[HSEsol] LiRhSi2 (P21/m): density of states within about 0.2 eV of the Fermi level = 0.190 states/eV per atom
[DFT (PBEsol)] Ti2GaN (#166), sheared by +0.75% between the [1-100] and [0001] axes: density of states within about 0.2 eV of the Fermi level = 0.420 states/eV per atom, mean Fermi velocity = 3.347 10⁵ m/s, energy relative to the unstrained cell = 0.227 meV/atom, shear stress = 0.769 GPa
[DFT-LDA] CuBi (#51), 2D sheet, thickness 1 layer: density of states within about 0.2 eV of the Fermi level = 0.286 states/eV per atom
[MS-B86bl] CeRuAsO (P4/nmm): density of states within about 0.2 eV of the Fermi level = 0.768 states/eV per atom, spin polarisation near the Fermi level = 68.27 %, largest spin moment on one atom = 0.610 μB
[TM] SrPbBi2 (#123), constrained to the SrGaBi2 lattice: density of states within about 0.2 eV of the Fermi level = 0.597 states/eV per atom, mean Fermi velocity = 7.255 10⁵ m/s
[HSE06 hybrid DFT] PdNi2P, (010) film, about 8 Å thick (on the ordered crystal's own axes), with Pt for the outermost Pd: density of states within about 0.2 eV of the Fermi level = 0.335 states/eV per atom
[DFT-LDA] LaCoNiP2 (#119), (001) biaxial strain, ε = +1%: density of states within about 0.2 eV of the Fermi level = 1.050 states/eV per atom, spin polarisation near the Fermi level = -14.61 %, largest spin moment on one atom = 0.364 μB
[r2SCAN meta-GGA] HfAu5 (#65), constrained to the HfRh5 lattice: density of states within about 0.2 eV of the Fermi level = 0.434 states/eV per atom
[HSE06 hybrid DFT] CaCu4In (#216): density of states within about 0.2 eV of the Fermi level = 0.359 states/eV per atom
[DFT (PBEsol)] Pu2Rh2In (#127), [100] axis strained uniaxially by +1.6%: density of states within about 0.2 eV of the Fermi level = 2.723 states/eV per atom, spin polarisation near the Fermi level = 82.42 %, largest spin moment on one atom = 4.564 μB, energy relative to the unstrained cell = 1.111 meV/atom, uniaxial stress, positive in tension = 1.103 GPa
[r2SCAN meta-GGA] Nb2Ru2CN3 (#10): density of states within about 0.2 eV of the Fermi level = 0.409 states/eV per atom
[SCAN] RuCuP (#216): density of states within about 0.2 eV of the Fermi level = 0.476 states/eV per atom, mean Fermi velocity = 6.381 10⁵ m/s